Crystal	Symmetry	Theory	Calculated electronic band gap [eV]
In2TiO5	Pnma	HSEsol	3.81